r²SCAN run on Cr1 Pt9 Zn2 (P4/mmm) finished: calculated band gap with spin-orbit coupling = 0.00 eV
r²SCAN run on In4 Mg2 Sr3 (C2/m) finished: absorption of a small sphere in water (400 to 700 nm) = 21 μm²/μm³, absorption of a small sphere in water (700 to 1350 nm) = 6.1 μm²/μm³
r²SCAN run on Cs4 F8 K3 Na1 (R-3m) finished: electron density of states mass = 0.60 m_e, effective density of conduction states at 300 K = 1.2e+19 per cm³, distance to the next conduction band = 0.01 eV, hole mass = 11 m_e, hole density of states mass = 13 m_e, effective density of valence states at 300 K = 1.2e+21 per cm³
r²SCAN with HSE06 band edges run on Cu1 S7 Si1 Y3 (P6_3), V(Y), growth conditions giving the lowest defect formation energy (remark: further charges may be stable) finished: formation energy with Fermi level in mid gap = 1.17 eV
HSE run on Hf3ZrSb2As2 (P-3m1) finished: calculated band gap = 0.00 eV
r²SCAN+rVV10 run on CaCoSc2SbI4 (R3m) finished: density = 4.87 g/cm³, energy above competing phases = 27 meV/atom, cohesive energy = 3.98 eV/atom
r²SCAN run on In1 O6 Pt1 Ta1 (P4_2nm) finished: volume = 11.8 Å³ per atom
r²SCAN run on Ca2 O6 Sn1 Zr1 (R3), evaluated at temperature T = 600 K finished: frequency below which heat is carried in 100 nm grains (50%) = 92 cm-1, frequency below which heat is carried in 100 nm grains (90%) = 268 cm-1